Calculated properties

| formula | space group | case | functional | remark | result |
|---|---|---|---|---|---|
| hcp ruthenium metal | - | (10-11)-oriented surface, d_slab = 4.1 Å | DFT-r2SCAN | - | nearest-neighbor distance averaged over all atoms 2.486 Å; film thickness t from the outermost nuclear positions 2.150 Å; minimum nearest-neighbour distance 2.418 Å |
| Pd6Sb2P | P-62m | (10-10)-oriented surface, d_slab = 12.0 Å | DFT-r2SCAN | - | nearest-neighbor distance averaged over all atoms 2.534 Å; film thickness t from the outermost nuclear positions 10.25 Å; minimum nearest-neighbour distance 2.356 Å |
| ZrTiAg | - | slab cut parallel to the (101) plane, approximately 10 Å thick, with Au on the outermost Ag sites | DFT-PBEsol | - | nearest-neighbor distance averaged over all atoms 2.783 Å; thickness t measured between outermost atomic centres 8.406 Å; shortest interatomic distance between a substituted site and the remainder of the film 2.800 Å |
| HfMoGe | Pnma | (1 0 0)-oriented surface, d_slab = 7.0 Å | DFT-r2SCAN | - | nearest-neighbor distance averaged over all atoms 2.586 Å; film thickness t from the outermost nuclear positions 5.689 Å; minimum nearest-neighbour distance 2.460 Å |
| Mo2AlC | R-3m | same cell size and shape as Ti2AlC | DFT-r2SCAN | - | nearest-neighbor distance averaged over all atoms 2.306 Å; average Mo-site bond length (3 nearest neighbors) 2.114 Å |
| PbTa2O6 (lead metatantalate) | C2/m | - | DFT-r2SCAN | doubtful: two programs disagree under PBEsol | nearest-neighbor distance averaged over all atoms 1.951 Å; lattice constant a 10.00 Å |
| Zr2TaC2N | P3m1 | (11-20) surface, 6.5 Å film | DFT-r2SCAN | - | nearest-neighbor distance averaged over all atoms 2.123 Å; film thickness t from the outermost nuclear positions 4.890 Å; minimum nearest-neighbour distance 2.013 Å |
| LaGa2AlSb4 | C2/m | on the lattice of InGa2AlSb4 | DFT-r2SCAN | - | nearest-neighbor distance averaged over all atoms 2.837 Å; average La-site bond length (8 nearest neighbors) 3.187 Å |
| FeF2 (ferrous fluoride) | C2/m | (1 1 0)-oriented surface, d_slab = 6.5 Å | DFT-PBEsol | not the ground state | nearest-neighbor distance averaged over all atoms 1.937 Å; film thickness t from the outermost nuclear positions 5.720 Å; minimum nearest-neighbour distance 1.866 Å |
| RbHS | P21/m | +1.5% biaxial strain in the (010) plane, other dimensions held | DFT-r2SCAN | - | nearest-neighbor distance averaged over all atoms 1.929 Å; shortest S–neighbor distance in the first coordination shell 1.345 Å; distance from S to its farthest first-shell neighbor 1.345 Å |
| NaCd2GaO4 | I-42m | on the lattice of AgCd2GaO4 | DFT-r2SCAN | - | nearest-neighbor distance averaged over all atoms 2.005 Å; average Na-site bond length (4 nearest neighbors) 2.345 Å |
| TiPtAl2 | P4/mmm | same cell size and shape as TiNiAl2 | DFT-r2SCAN | - | nearest-neighbor distance averaged over all atoms 2.610 Å; average Pt-site bond length (8 nearest neighbors) 2.579 Å |
| Li2Ba2ZrS5 | C2/m | under biaxial strain of +1% in the (001) plane, other dimensions fixed | DFT-r2SCAN | - | nearest-neighbor distance averaged over all atoms 2.563 Å; shortest Zr–neighbor distance in the first coordination shell 2.536 Å; distance from Zr to its farthest first-shell neighbor 2.678 Å |
| Zr3Pt2Si4 | C2/m | under biaxial strain of +1.5% in the (010) plane, other dimensions fixed | DFT-r2SCAN | - | nearest-neighbor distance averaged over all atoms 2.528 Å; shortest Pt–neighbor distance in the first coordination shell 2.358 Å; distance from Pt to its farthest first-shell neighbor 2.623 Å |
| AlSe (aluminum monoselenide) | - | two-dimensional crystal, biaxial in-plane strain ε = +1% | DFT-r2SCAN | - | nearest-neighbor distance averaged over all atoms 2.460 Å; thickness t measured between outermost atomic centres 4.821 Å; shortest Se–neighbor distance in the first coordination shell 2.460 Å; distance from Se to its farthest first-shell neighbor 2.460 Å |
| WTa | Fd-3m | same cell size and shape as WMo | DFT-r2SCAN | - | nearest-neighbor distance averaged over all atoms 2.737 Å; average Ta-site bond length (8 nearest neighbors) 2.737 Å |